r2SCAN run on Hg2Zn3S2Te3 (Imm2) (remark: without LO-TO splitting) finished: highest phonon wavenumber at q = 0 (without LO–TO splitting) = 270 cm^-1
PBEsol run on Cs2Mg4Se3S (Amm2, no. 38) (remark: without LO-TO splitting) finished: highest phonon wavenumber at q = 0 (without LO–TO splitting) = 338 cm^-1
PBEsol run on LaZnAsN (R3m, no. 160) (remark: without LO-TO splitting) finished: highest phonon wavenumber at q = 0 (without LO–TO splitting) = 520 cm^-1
r2SCAN run on Al2Si2O7 (C2/c, no. 15) (remark: without LO-TO splitting) finished: highest phonon wavenumber at q = 0 (without LO–TO splitting) = 1130 cm^-1
r2SCAN run on Mg2CdBN3 (P63/mmc) (remark: without LO-TO splitting) finished: highest phonon wavenumber at q = 0 (without LO–TO splitting) = 1793 cm^-1
PBEsol run on tungsten molybdenum vanadium carbide (WMo2VC4) (Pmm2, no. 25) (remark: without LO-TO splitting) finished: highest phonon wavenumber at q = 0 (without LO–TO splitting) = 754 cm^-1
r2SCAN run on ordered Hf1.5Ti0.5Pb (Fmm2, no. 42) (remark: without LO-TO splitting) finished: highest phonon wavenumber at q = 0 (without LO–TO splitting) = 241 cm^-1
r2SCAN run on KNO3 phase IV (Pnma, no. 62) (remark: without LO-TO splitting) finished: highest phonon wavenumber at q = 0 (without LO–TO splitting) = 1432 cm^-1
r²SCAN+D3(BJ) run on AlZn3GaSe6 (R3m), on the lattice of ScZn3GaSe6 (remark: without LO-TO splitting) finished: highest phonon wavenumber at q = 0 (without LO–TO splitting) = 340 cm^-1
r2SCAN run on Hg5MgS4Te2 (P3m1) (remark: without LO-TO splitting) finished: highest phonon wavenumber at q = 0 (without LO–TO splitting) = 337 cm^-1
HSE06 run on Cu3Au-type Au3Li, on the lattice of Au3Cu (remark: without LO-TO splitting) finished: highest phonon wavenumber at q = 0 (without LO–TO splitting) = 287 cm^-1
PET-OMat-S (machine-learned potential) run on barium iridium rhodium carbide (BaIrRhC2) (I-4m2, no. 119) (remark: without LO-TO splitting) finished: highest phonon wavenumber at q = 0 (without LO–TO splitting) = 748 cm^-1